Calculated properties

When a vertical WSi2N4/MoSi2N4 heterostructure of monolayers is calculated with r²SCAN+rVV10 with HSE06 band edges (remark: this method failed a lab check: barrier for holes), the valence band step from WSi2N4 to MoSi2N4 is -0.293 eV.
When C11H6Cl2FN (P-1, #2) is calculated with r²SCAN + spin-orbit coupling, the spin splitting of the valence band is 0.00 meV, the α (VB spin splitting) is 0.00 eV Å, the SOC-induced conduction-band spin splitting is 0.00 meV and the conduction-band spin-splitting coefficient α is 0.00 eV Å.
When Y2Mg2O5 (R32) is calculated with r2SCAN, the E_form is -3.4 eV per atom.
We ran r2SCAN on MoRe3C2 (P-6m2) and found that its volumetric mass density is 16.01 g/cc, its cohesion energy is 7.21 eV per atom and its total density of states (TDOS) at EF is 0.319 per eV per atom.
We ran r2SCAN on Hf2MgC (P6_3/mmc, #194) and found that its modulus of rigidity (G) is 53.3 GPa, its Young modulus is 137 GPa, its Poisson's ratio is 0.28, its volumetric mass density is 8.96 g/cc, its inverse volume compressibility is 104 GPa and its elastic anisotropy index Aᵁ is 2.4.
We ran r2SCAN on Ga2MgCa8 (Immm, #71) and found that its magnetic moment is 0.1 μB per atom.
We ran r²SCAN+rVV10 on PaInTlCl6 (P-31c, #163) and found that its ΔE to next VB (same spin) is 0.00 eV and its energy offset to the valence-band maximum of the other spin channel is 1.74 eV.
When FrRb2SiF7 (P4/mbm) is calculated with r2SCAN, the electric field gradient (EFG) Vzz at silicon nuclei is -0.51 ×10²¹ V/m² and the asymmetry parameter of the electric field gradient at Si is 0.49.
We ran r²SCAN + spin-orbit coupling on p-type conduction in Rh2CaB2 (Fddd, #70) (remark: The undoped crystal's own electrons and holes change the coefficient by 10 μV/K or more up to 10²¹ per cm³ at 300 K, up to 10²¹ at 600 K and up to 10²¹ at 900 K, and the second set's often at heavier doping and lower temperature too. Those values hang on the overlap, and on giving electrons and holes the same relaxation time. r2SCAN can close a real gap. HSE06 gives these bands no gap) and found that its thermopower at 300 K for a doping level of 1e+18 cm⁻³ is 8 uV/K, its thermopower at 300 K for a doping level of 1e+19 cm⁻³ is 8 uV/K, its thermopower at 300 K for a doping level of 1e+20 cm⁻³ is 8 uV/K and its thermopower at 300 K for a doping level of 1e+21 cm⁻³ is 11 uV/K.
We ran r²SCAN + spin-orbit coupling on Ra2HOAt (C2/m, #12) and found that its spin splitting of the valence band is 0.00 meV, its α (VB spin splitting) is 0.00 eV Å, its SOC-induced conduction-band spin splitting is 0.00 meV and its conduction-band spin-splitting coefficient α is 0.00 eV Å.
When electron carriers in Sn2CdBeP4 (I-4, #82) is calculated with HSE06 + spin-orbit coupling, the (PF/τ)_max (300 K) is 14 ×10¹⁰ W/(m K² s), the (PF/τ)_max (600 K) is 46 ×10¹⁰ W/(m K² s) and the (PF/τ)_max (900 K) is 82 ×10¹⁰ W/(m K² s).
When Pd2CoFe3 (P4/mmm, #123) (in the unit cell of Fe3CoNi2) is calculated with MACE-MPA-0 (machine-learned potential), the lowest ω_opt(Γ) (< 0 if imaginary) is 93.80 cm^-1.
When amorphous Si0.77Al0.23OxNy (N/(N+O) = 0.2) is calculated with r2SCAN (remark: a learned potential made the glass), the static relative permittivity is 5.65.
When Pt3Mo (I4/mmm, #139) is calculated with HSE06 (remark: without LO-TO splitting), the highest Γ-point phonon frequency is 190 cm^-1.
We ran r2SCAN on TcNa2H9 (P-62m, #189) and found that its effective mass of conduction electrons within the a–b plane is 3.5 m₀ and its electron effective mass me* along the c direction is 2.2 m₀.
When C15 ZrCo2 (Fd-3m) (+1.5% biaxial strain in the (001) plane) is calculated with PBEsol, the D(E) averaged from about 0.2 eV below to about 0.2 eV above EF is 1.269 states/eV per atom, the E_strained − E_unstrained is 5.801 meV per atom and the mean in-plane stress σ∥ (positive = tensile) is 4.501 GPa.